DFT results

[r2SCAN+rVV10] Ta2CTeS [P3m1]: barycentre of the filled part of the Te 5p band referenced to the Fermi energy = -3.60 eV, S 3p PDOS per atom integrated over occupied states = 4.5, barycentre of the filled part of the S 3p band referenced to the Fermi energy = -3.83 eV
[r2SCAN+rVV10] CsBiGeS4 [P2_1/c]: electric field gradient Vzz at Cs = 5.79 ×10²¹ V/m², η of the EFG at Cs = 0.12, absolute value of the nuclear quadrupole coupling constant of cesium = 0.480 MHz, highest Cs NQR frequency = 0.103 MHz, electric field gradient Vzz at Bi = 10.2 ×10²¹ V/m², η of the EFG at Bi = 0.49
[r²SCAN] PuCoAl [Amm2]: Pu 6d PDOS per atom integrated over occupied states = 2.8, barycentre of the filled part of the Pu 6d band referenced to the Fermi energy = -2.63 eV, Pu 5f PDOS per atom integrated over occupied states = 5.3, barycentre of the filled part of the Pu 5f band referenced to the Fermi energy = -1.30 eV, Co 3d PDOS per atom integrated over occupied states = 7.8, barycentre of the filled part of the Co 3d band referenced to the Fermi energy = -1.96 eV
[r²SCAN] Mn4CoRu [Cmmm]: bare Drude plasma energy = 3.95 eV, lowest bare plasma energy over all polarisations = 2.87 eV, energy of the lowest plasmon mode = 12.97 eV, αs (opaque sample) = 41 %, daylight transmittance of a 10 nm film = 15 %, width of the hyperbolic frequency range = 0.00 eV
[r²SCAN] Gd3CuO6(1-10) [P-1], O-terminated, with O and O beneath: γ_surf = 0.91 J/m2
[r²SCAN] La2Cu3Zn [Fmmm]: bare Drude plasma energy = 4.61 eV, lowest bare plasma energy over all polarisations = 3.99 eV, energy of the lowest plasmon mode = 11.84 eV, plasmonic quality factor −ε1/ε2 at 633 nm = 1.8, αs (opaque sample) = 29 %, daylight transmittance of a 10 nm film = 47 %
[r2SCAN+rVV10 with HSE06 band edges] AgIn2AsS2 [I-4m2], S_As center, in the growth regime where the defect forms most readily: formation energy at the VBM for charge state +1 = -0.44 eV, formation energy at the VBM for charge state 0 = 0.34 eV
[MGGAC] manganese(III) sulfide [R-3c]: computed E_gap = 0.00 eV
[r²SCAN] Sr2Ca2Ag15 [R-3m]: ρλ along the worst axis = 17.1 ×10⁻¹⁶ Ω m²
[r²SCAN] LaTi2Rh2 [I4/mmm]: λ at the reflectance dip = 430 nm, reflectance R(λ_dip) = 45 %
[r²SCAN] LaCoPdSb2 [P4/nmm]: rigidity modulus = 42.6 GPa, Young modulus = 113 GPa, Poisson's ratio = 0.33, ρ_calc = 8.65 g/cm3, modulus of hydrostatic compression = 109 GPa, elastic anisotropy index Aᵁ = 0.07
[r2SCAN+rVV10] (O2)Bi2F6 [Cmce]: enthalpy of formation = -2.04 eV per atom